Calculated properties

| Formula | Symmetry | Theory | Remark | Result |
|---|---|---|---|---|
| Cu2InAlSe4 | #121 | HSE06+SOC | - | thermoelectric power of the undoped crystal parallel to the a axis at 600 K -650 uV/K; thermoelectric power of the undoped crystal parallel to the a axis at 900 K -409 uV/K; undoped c-axis Seebeck coefficient at 600 K -664 uV/K; undoped c-axis Seebeck coefficient at 900 K -416 uV/K |
| SrPt3Al2 | P6/mmm | HSE06+SOC | - | intrinsic Seebeck coefficient at room temperature 2 uV/K; intrinsic Seebeck coefficient at 600 K 0 uV/K; intrinsic Seebeck coefficient at 900 K -2 uV/K |
| KAuO2 | Pmmm | r2SCAN+SOC | - | intrinsic Seebeck coefficient at 900 K -384 uV/K |
| PtSe4 | #14 | HSE06+SOC | - | intrinsic Seebeck coefficient along the direction of highest electrical conductivity at room temperature -9 uV/K; intrinsic Seebeck coefficient along the direction of highest electrical conductivity at 600 K -13 uV/K; intrinsic Seebeck coefficient along the direction of highest electrical conductivity at 900 K -8 uV/K; undoped Seebeck coefficient along the second-best conducting direction at room temperature 1 uV/K; undoped Seebeck coefficient along the second-best conducting direction at 600 K 6 uV/K; undoped Seebeck coefficient along the second-best conducting direction at 900 K 22 uV/K |
| Zr2TiNi2Pd2As4 | #6 | r2SCAN+SOC | The undoped crystal's own electrons and holes change the coefficient by 10 μV/K or more up to 10²⁰ per cm³ at 300 K, up to 10²¹ at 600 K and up to 10²¹ at 900 K, and the second set's often at heavier doping and lower temperature too. Those values, of which some even have their sign reversed, hang on the overlap, and on giving electrons and holes the same relaxation time. r2SCAN can close a real gap. HSE06 gives these bands no gap | intrinsic Seebeck coefficient at room temperature -1 uV/K; intrinsic Seebeck coefficient at 600 K -4 uV/K; intrinsic Seebeck coefficient at 900 K -7 uV/K |
| SrZrN2 | R-3m | r2SCAN+SOC | The undoped crystal's own electrons and holes change the coefficient by 10 μV/K or more up to 10¹⁸ per cm³ at 600 K and up to 10¹⁹ at 900 K, and the second set's often at heavier doping and lower temperature too. Those values, of which some even have their sign reversed, hang on the gap, and on giving electrons and holes the same relaxation time. r2SCAN usually makes a gap too narrow. HSE06 gives these bands a gap of 1.15 eV | intrinsic Seebeck coefficient at room temperature -401 uV/K; intrinsic Seebeck coefficient at 600 K -244 uV/K; intrinsic Seebeck coefficient at 900 K -192 uV/K |
| SrCa2BN3 | #123 | HSE06+SOC | - | thermoelectric power of the undoped crystal parallel to the a axis at 600 K -4 uV/K; thermoelectric power of the undoped crystal parallel to the a axis at 900 K 16 uV/K; undoped c-axis Seebeck coefficient at 600 K -847 uV/K; undoped c-axis Seebeck coefficient at 900 K -604 uV/K |
| BaMg4Ge3 | #123 | HSE06+SOC | - | thermoelectric power of the undoped crystal parallel to the a axis at room temperature 43 uV/K; thermoelectric power of the undoped crystal parallel to the a axis at 600 K 44 uV/K; thermoelectric power of the undoped crystal parallel to the a axis at 900 K 37 uV/K; undoped c-axis Seebeck coefficient at 600 K 19 uV/K; undoped c-axis Seebeck coefficient at 900 K 15 uV/K |
| HfS3 | #11 | r2SCAN+SOC | - | intrinsic Seebeck coefficient along the direction of highest electrical conductivity at 900 K -272 uV/K; undoped Seebeck coefficient along the second-best conducting direction at 900 K -614 uV/K; thermopower S at 900 K (undoped, direction of third-highest electrical conductivity) 752 uV/K |
| IrPTe | #61 | r2SCAN+SOC | The undoped crystal's own electrons and holes change the coefficient by 10 μV/K or more up to 10¹⁸ per cm³ at 900 K, and the second set's often at heavier doping and lower temperature too. Those values hang on the gap, and on giving electrons and holes the same relaxation time. r2SCAN usually makes a gap too narrow. HSE06 gives these bands a gap of 1.54 eV | intrinsic Seebeck coefficient at 600 K -86 uV/K; intrinsic Seebeck coefficient at 900 K -62 uV/K |
| Cs2Pt3S4 | Fmmm | r2SCAN+SOC | - | thermoelectric power of the undoped crystal parallel to the a axis at 900 K -641 uV/K; Seebeck coefficient S_b of the undoped material at 900 K -322 uV/K; undoped c-axis Seebeck coefficient at 900 K -233 uV/K |
| Bi2Sn4Se7 | #12 | r2SCAN+SOC | The undoped crystal's own electrons and holes change the coefficient by 10 μV/K or more up to 10²⁰ per cm³ at 300 K, up to 10²⁰ at 600 K and up to 10²¹ at 900 K, and the second set's often at heavier doping and lower temperature too. Those values, of which some even have their sign reversed, hang on the overlap, and on giving electrons and holes the same relaxation time. r2SCAN can close a real gap. HSE06 gives these bands no gap | thermopower S at room temperature (undoped, direction of third-highest electrical conductivity) 42 uV/K; thermopower S at 600 K (undoped, direction of third-highest electrical conductivity) 35 uV/K; thermopower S at 900 K (undoped, direction of third-highest electrical conductivity) 39 uV/K |
| Ta2PdS6 | #12 | HSE06+SOC | - | intrinsic Seebeck coefficient along the direction of highest electrical conductivity at room temperature 76 uV/K; intrinsic Seebeck coefficient along the direction of highest electrical conductivity at 600 K 42 uV/K; intrinsic Seebeck coefficient along the direction of highest electrical conductivity at 900 K 29 uV/K; undoped Seebeck coefficient along the second-best conducting direction at room temperature 171 uV/K; undoped Seebeck coefficient along the second-best conducting direction at 600 K 117 uV/K; undoped Seebeck coefficient along the second-best conducting direction at 900 K 74 uV/K |
| BaIr4S8 | #12 | r2SCAN+SOC | The undoped crystal's own electrons and holes change the coefficient by 10 μV/K or more up to 10¹⁹ per cm³ at 900 K, and the second set's often at heavier doping and lower temperature too. Those values hang on the gap, and on giving electrons and holes the same relaxation time. r2SCAN usually makes a gap too narrow. HSE06 gives these bands a gap of 1.61 eV | intrinsic Seebeck coefficient at 600 K -199 uV/K; intrinsic Seebeck coefficient at 900 K -79 uV/K |
| Ba3Ga2O6 | I4/mmm | r2SCAN+SOC | - | thermoelectric power of the undoped crystal parallel to the a axis at 900 K -483 uV/K; undoped c-axis Seebeck coefficient at 900 K -783 uV/K |
| HgIn4As4Se | #160 | r2SCAN+SOC | The undoped crystal's own electrons and holes change the coefficient by 10 μV/K or more up to 10¹⁹ per cm³ at 300 K, up to 10¹⁹ at 600 K and up to 10²⁰ at 900 K, and the second set's often at heavier doping and lower temperature too. Those values, of which some even have their sign reversed, hang on the gap, and on giving electrons and holes the same relaxation time. r2SCAN can close a real gap | thermoelectric power of the undoped crystal parallel to the a axis at 600 K -67 uV/K; thermoelectric power of the undoped crystal parallel to the a axis at 900 K -64 uV/K; undoped c-axis Seebeck coefficient at room temperature -108 uV/K; undoped c-axis Seebeck coefficient at 600 K -110 uV/K; undoped c-axis Seebeck coefficient at 900 K -106 uV/K |
| ZnInAsSe | #160 | HSE06+SOC | - | intrinsic Seebeck coefficient at 600 K -473 uV/K; intrinsic Seebeck coefficient at 900 K -337 uV/K |
| CaSn4Te5 | #71 | r2SCAN+SOC | The undoped crystal's own electrons and holes change the coefficient by 10 μV/K or more up to 10¹⁸ per cm³ at 600 K and up to 10¹⁹ at 900 K, and the second set's often at heavier doping and lower temperature too. Those values hang on the gap, and on giving electrons and holes the same relaxation time. r2SCAN usually makes a gap too narrow. HSE06 gives these bands a gap of 0.40 eV | undoped c-axis Seebeck coefficient at room temperature 148 uV/K; undoped c-axis Seebeck coefficient at 600 K 120 uV/K; undoped c-axis Seebeck coefficient at 900 K 81 uV/K |
| MgHgSeS | R3m | r2SCAN+SOC | The undoped crystal's own electrons and holes change the coefficient by 10 μV/K or more up to 10¹⁸ per cm³ at 900 K, and the second set's often at heavier doping and lower temperature too. Those values hang on the gap, and on giving electrons and holes the same relaxation time. r2SCAN usually makes a gap too narrow. HSE06 gives these bands a gap of 1.12 eV | thermoelectric power of the undoped crystal parallel to the a axis at 600 K -377 uV/K; thermoelectric power of the undoped crystal parallel to the a axis at 900 K -252 uV/K; undoped c-axis Seebeck coefficient at 600 K -634 uV/K; undoped c-axis Seebeck coefficient at 900 K -446 uV/K |
| AuAsO3 | #12 | HSE06+SOC | - | intrinsic Seebeck coefficient at room temperature -208 uV/K; intrinsic Seebeck coefficient at 600 K -124 uV/K; intrinsic Seebeck coefficient at 900 K -97 uV/K |
| wurtzite InSb | #186 | HSE06+SOC | - | thermoelectric power of the undoped crystal parallel to the a axis at room temperature -179 uV/K; thermoelectric power of the undoped crystal parallel to the a axis at 600 K -121 uV/K; thermoelectric power of the undoped crystal parallel to the a axis at 900 K -113 uV/K; undoped c-axis Seebeck coefficient at room temperature -225 uV/K; undoped c-axis Seebeck coefficient at 600 K -148 uV/K; undoped c-axis Seebeck coefficient at 900 K -119 uV/K |
| W2MoS6 | #156 | r2SCAN+SOC | The undoped crystal's own electrons and holes change the coefficient by 10 μV/K or more up to 10¹⁸ per cm³ at 900 K, and the second set's often at heavier doping and lower temperature too. Those values hang on the gap, and on giving electrons and holes the same relaxation time. r2SCAN usually makes a gap too narrow. HSE06 gives these bands a gap of 1.35 eV | thermoelectric power of the undoped crystal parallel to the a axis at 600 K -165 uV/K; thermoelectric power of the undoped crystal parallel to the a axis at 900 K -75 uV/K |
| YSc2In3Se6 | #12 | r2SCAN+SOC | The undoped crystal's own electrons and holes change the coefficient by 10 μV/K or more up to 10¹⁸ per cm³ at 600 K and up to 10¹⁹ at 900 K, and the second set's often at heavier doping and lower temperature too. Those values hang on the gap, and on giving electrons and holes the same relaxation time. r2SCAN usually makes a gap too narrow | intrinsic Seebeck coefficient at room temperature 455 uV/K; intrinsic Seebeck coefficient at 600 K 235 uV/K; intrinsic Seebeck coefficient at 900 K 169 uV/K |
| AgInSe2 | #166 | r2SCAN+SOC | The undoped crystal's own electrons and holes change the coefficient by 10 μV/K or more up to 10²¹ per cm³ at 300 K, up to 10²¹ at 600 K and up to 10²¹ at 900 K, and the second set's often at heavier doping and lower temperature too. Those values hang on the overlap, and on giving electrons and holes the same relaxation time. r2SCAN can close a real gap. HSE06 gives these bands a gap of 0.15 eV | intrinsic Seebeck coefficient at room temperature 33 uV/K; intrinsic Seebeck coefficient at 600 K 38 uV/K; intrinsic Seebeck coefficient at 900 K 34 uV/K |